DFT results

crystal, symmetry, theory, result
MoNaK2O3F3, "R3, No. 146", r2SCAN+rVV10, "unit-cell volume (hexagonal axes, 30 atoms) 431.7 Å³; volume per atom 14.39 Å³"
Al20V2La, "Fd-3m, No. 227", r2SCAN+rVV10, unit-cell volume 3029 Å³; number of atoms in the cell 184; volume per atom 16.46 Å³
InNaClI, "P4/mmm, No. 123", PET-MAD-S 1.6 (machine-learned potential), unit-cell volume (Z = 1) 137.6 Å³
PdK2Br4, "P4/mmm, No. 123", PET-OMAD-S (machine-learned potential), unit-cell volume 231.5 Å³; number of formula units Z 1